DFT results

When Al5S8 [F-43m, cubic] is calculated with DFT-r2SCAN, the cell volume per atom is 18.6 Å³ per atom.

We ran MACE-MPA-0 (machine-learned potential) on WRu2Ni [P4/mmm, tetragonal] (under uniaxial strain of +1% in the [001] direction) and found that its cell volume per atom is 13.6 Å³ per atom.

We ran PET-MAD-S 1.6 (machine-learned potential) on ZrZnIn [P63/mmc, hexagonal] and found that its cell volume per atom is 19.4 Å³ per atom.

When Rb2VF4 [I4/mmm, tetragonal] is calculated with DFT-r2SCAN, the cell volume per atom is 17.1 Å³ per atom.